When Fe2PrP2 [I4/mmm] is calculated with DFT (r2SCAN), the conventional cell volume is 165.1 Å³ and the number of atoms in the cell is 10.

When Mg2ZrRu4Ge [P4/mmm] is calculated with MACE-MPA-0 (machine-learned potential), the conventional cell volume is 124.7 Å³, the number of formula units Z is 1 and the volume per atom is 15.59 Å³.